First-principles data

r2SCAN+U, scaled to measurement run on Ca3Al2Si3O12 (space group Ia-3d, No. 230), ion: Mn2+ finished: energy of Mn²⁺'s emission from r2SCAN+U = 2.08 eV
r2SCAN+U, scaled to measurement run on CaMg2F6 (space group P-31m, No. 162) finished: energy of Mn²⁺'s emission from r2SCAN+U = 2.39 eV
r2SCAN+U, scaled to measurement run on KTlZn2F6 (space group Fm-3m, No. 225) finished: energy of Mn²⁺'s emission from r2SCAN+U = 2.12 eV
r2SCAN+U, scaled to measurement run on Pb3ZnP5O9N5 (space group P1) finished: energy of Mn²⁺'s emission from r2SCAN+U = 2.01 eV
r2SCAN+U, scaled to measurement run on Cs3CdBr4Cl (space group I4/mcm, No. 140) finished: energy of Mn²⁺'s emission from r2SCAN+U = 2.33 eV
r2SCAN+U, scaled to measurement run on LiZn2GaO4 (space group Pmn21, No. 31) finished: energy of Mn²⁺'s emission from r2SCAN+U = 2.38 eV